First-principles data

DFT (r2SCAN) run on V2O3(SeO4)2 [P21/c] finished: total spin moment per formula unit = 0.00 μB
DFT (r2SCAN) run on monoclinic Fe2ZnGa3Ge2 [P21/c, monoclinic] finished: net moment per formula unit = 1.00 μB
DFT (r2SCAN) run on rhombohedral NiCu3Al [R3m, rhombohedral] finished: magnetic moment = 0.26 μB per formula unit
DFT (LDA) run on monoclinic Fe2As2O7 [P21/c, monoclinic] (remark: another spin order may be lower) finished: net magnetic moment = 8.05 μB per formula unit
DFT-PBEsol run on MoFe2Pt3 [P4/mmm] (remark: other calculations of this phase find no net moment) finished: magnetic moment = 6.52 μB/formula unit
r2SCAN+rVV10 run on orthorhombic ZrC2N4 [Pbcn, orthorhombic] finished: magnetic moment per formula unit = 0.00 μB
DFT (r2SCAN) run on MnCoAlSi [Pmmm] finished: net magnetic moment = 0.75 μB/formula unit
r2SCAN+rVV10 run on orthorhombic KCrOsO6 [Imma, orthorhombic] (remark: the magnetic order is undecided) finished: magnetic moment per formula unit = 3.00 μB
DFT (r2SCAN) run on orthorhombic Cs3Au3Sb2 [Cmce, orthorhombic] finished: magnetic moment = 0.00 μB/formula unit
revTPSS run on CrB-type ZrPd finished: magnetic moment = 0.00 μB per formula unit
r2SCAN+U run on monoclinic Rb3BaPu2O9 [Cm, monoclinic] finished: net moment = 1.00 μB/formula unit
DFT (r2SCAN) run on monoclinic Tl2CoNp3O12 [C2/m, monoclinic] finished: total magnetic moment per formula unit = 0.00 μB
optB86b-vdW run on tetragonal Hg2SnSe4 [I-4, tetragonal] finished: total spin moment = 0.00 μB per formula unit
hybrid DFT (HSE06) run on orthorhombic Fe3Pt2PdNi6 [Pmm2, orthorhombic] (remark: another spin order may be lower) finished: magnetic moment = 16.47 μB per formula unit
DFT (r2SCAN) run on CsCl-type NdHg (remark: 4f moments left out) finished: total spin moment = 0.47 μB/formula unit
r2SCAN+U+rVV10 run on monoclinic Ni3BrCl7 [Cm, monoclinic] finished: total magnetic moment = 4.00 μB per formula unit
DFT (r2SCAN) run on cubic Ti6Ir7Ga16 [Fm-3m, cubic] finished: net moment per formula unit = 0.00 μB
DFT (r2SCAN) run on Mn4Fe8AlB4 [P-4m2] finished: total magnetic moment per formula unit = 29.11 μB
DFT-PBEsol run on orthorhombic KSCN (potassium thiocyanate) [Ima2, orthorhombic] finished: total spin moment = 0.00 μB/formula unit
DFT (r2SCAN) run on monoclinic Co4Cu3Al [Cm, monoclinic] (remark: another spin order may be lower) finished: net magnetic moment = 6.30 μB/formula unit
DFT-PBEsol run on cubic V2MoRu [Fm-3m, cubic] finished: total magnetic moment per formula unit = 0.00 μ_B
r2SCANh run on cubic Ca24Sn3TeO32 [Pm-3m, cubic] finished: net magnetic moment = 0.00 μB/formula unit
DFT (r2SCAN) run on NbFe2B4 [Immm] finished: total magnetic moment per formula unit = 0.00 μ_B
DFT (LDA) run on trigonal VPtS3Te [P3m1, trigonal] (remark: another spin order may be lower) finished: magnetic moment = 0.99 μB/formula unit